Calculated properties

Crystal; Symmetry; Method; Remark; Constant-volume heat capacity at 50 K [J/(mol K)]; Constant-volume heat capacity at 100 K [J/(mol K)]; Constant-volume heat capacity at 200 K [J/(mol K)]; Constant-volume heat capacity at 298 K [J/(mol K)]; Constant-volume heat capacity at 600 K [J/(mol K)]; Constant-volume heat capacity at 1000 K [J/(mol K)]; lab value
lithium uranate (Li2UO4); Pnma; r2SCAN; -; 19.6; 54.6; 109.2; 136.5; 163.1; 170.1; -
Gd2CF2; P-3m1; r2SCAN; -; 24.5; 59.0; 95.5; 109.5; 120.5; 123.0; -
BiInTa2O8; P-1; r2SCAN; -; 46; 107; 191; 234; 278; 292; -
InZr2(PO4)3; R-3c; r2SCAN; -; 70; 144; 241; 302; 391; 425; -
Cu4PtO5; P2/m; r2SCAN; -; 33; 84; 156; 195; 233; 243; -
BiMgO(PO4); P21/c; r2SCAN; -; 24.0; 59.2; 109.6; 139.2; 176.8; 190.4; -
full-Heusler Ba2AuSb; -; r²SCAN+rVV10; -; 72.0; 90.8; 97.6; 98.8; 99.6; 99.6; -
PdAu15; P-6m2; r2SCAN; -; 246; 347; 386; 392; 397; 398; -
Li2B10H10; P6422; r2SCAN; -; 24; 59; 132; 216; 372; 453; -
HgGa2Se2; R-3m; r²SCAN+rVV10; At 298 K the displacement of Hg is too large for harmonic theory to hold; 56.5; 88.5; 112.0; 118.5; 123.0; 124.0; -
Bi2O(PO4); C2/c; r2SCAN; -; 47.2; 83.2; 123.2; 147.2; 180.0; 191.2; -
Rb2MnCl6; Fm-3m; r²SCAN+U+rVV10; -; 85.5; 149.4; 197.1; 210.6; 220.5; 223.2; -
TlSbP2S6; P21; r²SCAN+rVV10; -; 77; 134; 191; 216; 240; 246; -
La2MgS4; Pnma; r²SCAN+rVV10; -; 46.9; 100.8; 147.0; 161.0; 170.8; 173.6; -
Cu2InAlSeS3; P1; r2SCAN; -; 56.8; 109.6; 162.4; 180.0; 194.4; 197.6; -
AuInS; P21/c; r2SCAN; -; 28.8; 49.5; 65.7; 70.5; 73.8; 74.4; -
Gd3Sc5O12; Ia-3d; r2SCAN; -; 60; 166; 318; 392; 466; 486; -
Rb2AgBr3; Pnma; r²SCAN+rVV10; -; 97.8; 132.0; 144.6; 147.6; 149.4; 149.4; -
BaCuScSeS2; Cmcm; r2SCAN; -; 45.6; 94.8; 130.8; 140.4; 147.6; 148.8; -
Zr2V3Ru; P63/mmc; r2SCAN; -; 27.0; 84.6; 127.8; 139.2; 147.0; 148.8; -
K2Hf2O5; Pnna; r2SCAN; -; 42.3; 92.7; 154.8; 183.6; 212.4; 219.6; -
Zn2AlAsO6; C2/c; r2SCAN; -; 20; 61; 132; 177; 226; 240; -
D019 WIr3; P63/mmc; r2SCAN; -; 26.8; 67.2; 90.0; 95.2; 98.8; 99.2; -
ErCl3; C2/m; r²SCAN+rVV10; -; 36.8; 65.2; 87.6; 94.0; 98.4; 99.2; heat capacity 100 J/(mol K) (298 K)
Zn3MnSe4; I-42m; r2SCAN; -; 67.2; 133.6; 178.4; 189.6; 196.8; 198.4; -
TlAlS2; C2/c; r²SCAN+rVV10; -; 36.4; 56.4; 79.2; 88.4; 96.8; 98.8; -
RhSbO4; P21/c; r2SCAN; -; 10.2; 39.0; 81.6; 106.8; 135.6; 144.6; -
Dy4Rh7Ge6; Im-3m; r2SCAN; -; 128; 282; 379; 403; 418; 422; -
ferric borate (FeBO3); Pnma; r²SCAN+U; -; 5.5; 25.0; 58.0; 78.0; 106.0; 117.0; -
CaLa2HfO6; P21/c; r2SCAN; -; 42; 99; 172; 206; 237; 245; -
LaHO; P4/nmm; r2SCAN; -; 10.2; 24.3; 41.1; 51.3; 65.7; 71.1; -
silver lanthanum molybdate (LaAgMo2O8); I-4; r2SCAN; -; 60; 125; 194; 230; 275; 290; -